Calculated properties

hexagonal Li1 Nb1 O2 (space group P-6m2) by SevenNet-l3i5 (machine-learned potential) → unit cell volume (16 atoms) 165.2 Å³
monoclinic Ge1 Ir2 Sn1 (space group P2<sub>1</sub>/c) by r2SCAN meta-GGA → unit cell volume 275.2 Å³, number of formula units Z 4
GaB5As6 (space group Cm) by PET-OMat-S (machine-learned potential) → volume of the unit cell 370.4 Å³, number of atoms in the cell 24
Fe2Co3Cu3 (space group P-4m2) by EAM (force field) → unit-cell volume 92.68 Å³, number of formula units Z 1
orthorhombic Li1 Ni1 O4 V1 (space group Cmcm) by DFT (PBE) → conventional cell volume (28 atoms) 298.8 Å³
orthorhombic Cr2 Ge1 O6 (space group Pmn2<sub>1</sub>) by r2SCAN meta-GGA → conventional cell volume (18 atoms) 169.0 Å³, volume per atom 9.390 Å³
Hg4TeSe3 (space group P-43m) by PBEsol+D3(BJ) → unit-cell volume 234.9 Å³, number of formula units Z 1
HfZrN (space group Cmmm) by r2SCAN meta-GGA → unit cell volume 189.0 Å³, number of formula units Z 4
monoclinic Cd4 S3 Se1 (space group Cm) by PBE+D3 → conventional cell volume 418.6 Å³, number of formula units Z 2, volume per atom 26.16 Å³
2-MnP<sub>4</sub> by HSE06 hybrid DFT → conventional cell volume (10 atoms) 142.6 Å³
rhombohedral H6 Ir1 La1 (space group R-3m) by vdW-DF3-opt1 → unit cell volume (hexagonal axes, 24 atoms) 218.3 Å³
tetragonal Hf3 P4 (space group P4/nmm) by r2SCAN+rVV10 → volume of the unit cell 743.4 Å³, number of formula units Z 6
HfZrNbTe6 (space group Cm) by PBE+D3(BJ) → volume of the unit cell (18 atoms) 486.4 Å³, volume per atom 27.02 Å³
In4NAs2P (space group P3m1) by HSE06 hybrid DFT → unit-cell volume (8 atoms) 194.3 Å³
monoclinic Li1 Ta2 (space group P2<sub>1</sub>/m) by DFT-LDA → volume of the conventional unit cell 99.42 Å³, number of formula units Z 2
orthorhombic In1 Li3 O2 (space group Cmce) by DFT-LDA → unit-cell volume (Z = 4) 304.0 Å³
CsCl-type LuZn by DFT-LDA → volume of the unit cell 38.59 Å³, number of formula units Z 1
monoclinic B1 Ba1 Bi1 S4 (space group C2/m) by HSE06 hybrid DFT → unit cell volume (28 atoms) 721.6 Å³, volume per atom 25.77 Å³
KCo2Se2 (space group I4/mmm) by DFT (PBEsol) → unit cell volume (10 atoms) 189.0 Å³
orthorhombic As2 Ni6 Sb4 Sr3 (space group Immm) by r2SCAN meta-GGA → conventional cell volume 600.0 Å³, number of formula units Z 2
Fe2Co3NiAlSi (space group R3m) by r2SCAN meta-GGA → unit cell volume (hexagonal axes) 271.9 Å³, number of formula units Z 3
cubic perovskite RbMnF<sub>3</sub> by PET-OMat-S+D3(BJ) (machine-learned potential) → conventional cell volume (5 atoms) 78.60 Å³
orthorhombic Al1 B7 P8 (space group Imm2) by DFT-LDA → volume of the conventional unit cell 522.6 Å³, number of formula units Z 2
MgPtSn (space group F-43m) by MS-PBEl → cell volume (Z = 4) 249.9 Å³
tetragonal Bi1 Ca2 Nb1 O6 (space group I4/m) by MACE-MPA-0 (machine-learned potential) → cell volume V (20 atoms) 292.9 Å³, volume per atom 14.64 Å³
trigonal Hg1 S2 Zn1 (space group P3m1) by PET-OMat-S (machine-learned potential) → cell volume V 93.68 Å³, number of atoms in the cell 4
monoclinic Al3 As2 P1 (space group C2) by MACE-MPA-0 (machine-learned potential) → unit-cell volume (Z = 4) 538.0 Å³
monoclinic Ba1 Na1 O7 Sc1 Si2 (space group P2<sub>1</sub>/m) by r2SCAN meta-GGA → volume of the conventional unit cell (24 atoms) 320.6 Å³
tavorite-type LiTiO(PO<sub>4</sub>) by r2SCAN meta-GGA → cell volume (32 atoms) 346.2 Å³
HIrS2 (space group P3m1) by HSE06 hybrid DFT → unit cell volume (4 atoms) 64.77 Å³
rhombohedral Ni1 Ru1 (space group R-3m) by PET-OMat-S (machine-learned potential) → unit cell volume (hexagonal axes, 6 atoms) 74.77 Å³
fluorite-type PtGa<sub>2</sub> by DFT (PBEsol) → cell volume V (Z = 4) 207.5 Å³